Computed values

We ran DFT (PBE) on tetragonal BeB₅P₃ (space group P4̄2m) and found that its average volume per atom is 10 Å^3/atom.